Q: What does r2SCAN+U+rVV10 give for CsTl2MnCl5 [I4/mcm]?
A: The absolute value of the spin moment μS at the Mn site (SOC included) is 4.30 μ_B.

Task: estimate the r²SCAN result for tetragonal Ir₂LaV₂ [I4/mmm].
Answer: absolute value of the spin moment μS at the V site (SOC included) 0.81 μ_B

Q: What does r2SCAN+U give for monoclinic Ba₃MgO₉W₂ [C2]?
A: The absolute value of the spin moment μS at the W site (SOC included) is 0.38 μ_B.

Task: estimate the r²SCAN result for cubic NpO₆PuRa₂ [Fm3̄m].
Answer: absolute value of the spin moment μS at the Np site (SOC included) 2.41 μ_B and absolute value of the spin moment μS at the Pu site (SOC included) 3.39 μ_B

Task: estimate the r²SCAN result for hexagonal PuH3 [P63/mmc].
Answer: absolute value of the spin moment μS at the Pu site (SOC included) 3.92 μ_B

Task: estimate the r2SCAN+U+rVV10 result for monoclinic Ga₂I₈Ti [C2/m].
Answer: absolute value of the spin moment μS at the Ti site (SOC included) 1.66 μ_B

Task: estimate the r²SCAN result for orthorhombic FeIr₂ [Cmcm].
Answer: absolute value of the spin moment μS at the Fe site (SOC included) 3.03 μ_B

Q: What does r²SCAN give for tetragonal AlIr₂Mn [P4/mmm]?
A: The absolute value of the spin moment μS at the Mn site (SOC included) is 3.82 μ_B.

Task: estimate the r²SCAN result for Hf3Zr3MnBi2 [P-62m].
Answer: absolute value of the spin moment μS at the Mn site (SOC included) 2.86 μ_B

Q: What does r²SCAN give for AuGe(PO4)2 [C2/m]?
A: The absolute value of the spin moment μS at the Au site (SOC included) is 0.40 μ_B.

Task: estimate the r2SCAN+rVV10 result for Cs2Pu3Se6 [C2/m].
Answer: absolute value of the spin moment μS at the Pu site (SOC included) 4.41 μ_B

Q: What does r2SCAN+rVV10 give for rhombohedral Cl₂H₂U [R3̄m]?
A: The absolute value of the spin moment μS at the U site (SOC included) is 1.49 μ_B and the net spin moment μS from a spin-orbit calculation is 1.91 μB per formula unit.

Q: What does r²SCAN give for tetragonal Ir₆MnV [P4/mmm]?
A: The absolute value of the spin moment μS at the V site (SOC included) is 0.46 μ_B, the absolute value of the spin moment μS at the Mn site (SOC included) is 3.50 μ_B, the absolute value of the spin moment μS at the Ir site (SOC included) is 0.13 μ_B and the net spin moment μS from a spin-orbit calculation is 3.08 μB per formula unit.

Q: What does r²SCAN give for VPd4Pt3 [Immm]?
A: The absolute value of the spin moment μS at the V site (SOC included) is 1.34 μ_B.

Task: estimate the r²SCAN result for tetragonal Ni₃Pt₁₂Rh [P4/mmm].
Answer: absolute value of the spin moment μS at the Ni site (SOC included) 1.00 μ_B, absolute value of the spin moment μS at the Rh site (SOC included) 0.85 μ_B and net spin moment μS from a spin-orbit calculation 6.65 μB per formula unit

Q: What does r2SCAN+U+rVV10 give for RbCuPuBr6 [C2/c]?
A: The absolute value of the spin moment μS at the Cu site (SOC included) is 0.10 μ_B, the absolute value of the spin moment μS at the Pu site (SOC included) is 3.96 μ_B and the net spin moment μS from a spin-orbit calculation is 3.85 μB per formula unit.

Task: estimate the r2SCAN+rVV10 result for triclinic C₈H₁₆Cl₂CuHg₂N₈ [P1̄].
Answer: absolute value of the spin moment μS at the Cu site (SOC included) 0.62 μ_B and net spin moment μS from a spin-orbit calculation 1.00 μB per formula unit

Q: What does r²SCAN give for rhombohedral Co₃FeHf₂ [R3̄m]?
A: The absolute value of the spin moment μS at the Hf site (SOC included) is 0.33 μ_B, the absolute value of the spin moment μS at the Fe site (SOC included) is 2.55 μ_B, the absolute value of the spin moment μS at the Co site (SOC included) is 1.38 μ_B and the net spin moment μS from a spin-orbit calculation is 5.10 μB per formula unit.

Q: What does r2SCAN+rVV10 give for monoclinic AmCl₆CuRb₂ [C2/m]?
A: The absolute value of the spin moment μS at the Cu site (SOC included) is 0.13 μ_B and the absolute value of the spin moment μS at the Am site (SOC included) is 5.71 μ_B.

Task: estimate the r2SCAN+U result for rhombohedral INa₃Ni₃O₈ [R3̄m].
Answer: absolute value of the spin moment μS at the Ni site (SOC included) 1.68 μ_B and net spin moment μS from a spin-orbit calculation 6.00 μB per formula unit

Task: estimate the r²SCAN result for KBaEuWO6 [F-43m].
Answer: absolute value of the spin moment μS at the Eu site (SOC included) 5.88 μ_B and net spin moment μS from a spin-orbit calculation 5.98 μB per formula unit

Q: What does r2SCAN+U give for rhombohedral Ba₂GaO₆W [R3̄m]?
A: The absolute value of the spin moment μS at the W site (SOC included) is 0.43 μ_B and the net spin moment μS from a spin-orbit calculation is 0.93 μB per formula unit.

Task: estimate the r²SCAN result for AgMnPuO6 [P-31c].
Answer: absolute value of the spin moment μS at the Mn site (SOC included) 2.41 μ_B, absolute value of the spin moment μS at the Pu site (SOC included) 1.23 μ_B and net spin moment μS from a spin-orbit calculation 3.93 μB per formula unit

Task: estimate the r²SCAN result for LiAcNpO5 [C2/c].
Answer: absolute value of the spin moment μS at the Np site (SOC included) 0.90 μ_B